Computed values

PET-OMat-S (machine-learned potential) run on CuAlCl4 (space group I-4) finished: unit-cell volume (Z = 2) = 327.8 Å³
DFT-HSE06 run on Sb2Te2O7 (space group C2/m, #12) finished: cell volume V (Z = 2) = 379.2 Å³, volume per atom = 17.24 Å³
DFT-r2SCAN run on Mg3Hf2In3 (space group Pmmm, #47) finished: cell volume V = 168.4 Å³, number of formula units Z = 1
HISS run on ZnGa2SiAs2P2 (space group Fmm2, #42) finished: unit-cell volume (Z = 4) = 658.9 Å³
DFT-PBEsol run on ZnAl2Te4 (space group I-4) finished: cell volume V = 418.5 Å³, number of atoms in the cell = 14
DFT-PBE run on AuCuIn8 (space group C222, #21) finished: conventional cell volume = 496.6 Å³, number of atoms in the cell = 20, volume per atom = 24.83 Å³
DFT-r2SCAN run on RbMg2Zn2P3 (space group R-3m) finished: unit-cell volume (hexagonal axes) = 538.1 Å³, number of atoms in the cell = 24
rVV10 run on LaPdBi (space group F-43m, #216) finished: volume of the conventional unit cell = 345.2 Å³, number of atoms in the cell = 12, volume per atom = 28.77 Å³
r2SCANh run on chalcopyrite lithium gallium telluride finished: unit-cell volume (Z = 4) = 478.9 Å³
PW91 run on Heusler MnNi2In finished: unit cell volume (Z = 4) = 221.6 Å³
DFT (LDA) run on LiLuS2 (space group I41/amd) finished: volume of the conventional unit cell = 291.1 Å³, number of atoms in the cell = 16
r2SCAN+rVV10 run on Na2InPuTe4 (space group P2/m, #10) finished: volume of the conventional unit cell (Z = 1) = 249.7 Å³
PET-OMAD-S (machine-learned potential) run on Cs3RbNa2P2 (space group P3m1, #156) finished: unit cell volume = 285.7 Å³, number of atoms in the cell = 8
DFT-r2SCAN run on Hf4Zr4N (space group P-3m1) finished: cell volume (Z = 1) = 184.7 Å³
DFT-r2SCAN run on Ni12As5 (space group I4/m, #87) finished: volume of the conventional unit cell = 406.0 Å³, number of atoms in the cell = 34, volume per atom = 11.94 Å³
DFT-PBEsol run on PbMgSeTe (space group P4mm) finished: unit cell volume = 221.6 Å³, number of atoms in the cell = 8
DFT-PBEsol run on CoPd3Ni4 (space group I4/mmm, #139) finished: unit cell volume = 193.4 Å³, number of formula units Z = 2
rev-vdW-DF2 run on SrK2S2 (space group P-3m1, #164) finished: unit cell volume (Z = 1) = 149.1 Å³
r2SCAN+rVV10 run on NaLiPu2Se4 (space group Cmcm, #63) finished: cell volume V (32 atoms) = 836.5 Å³, volume per atom = 26.14 Å³
DFT-HSE06 run on Mg5STe4 (space group I-4, #82) finished: volume of the conventional unit cell (20 atoms) = 623.3 Å³, volume per atom = 31.16 Å³
DFT-PBEsol run on hexagonal molybdenum disilicide finished: unit cell volume (Z = 3) = 119.4 Å³
optB86b-vdW run on HoO(NO3) (space group Aem2, #39) finished: unit cell volume (24 atoms) = 294.0 Å³, volume per atom = 12.25 Å³
PET-OMat-S (machine-learned potential) run on Ta3NbW2Cu2 (space group Pmm2, #25) finished: unit-cell volume (8 atoms) = 129.8 Å³, volume per atom = 16.23 Å³
DFT-r2SCAN run on CdZn3O4 (space group R3m, #160) finished: cell volume (hexagonal axes) = 306.9 Å³, number of atoms in the cell = 24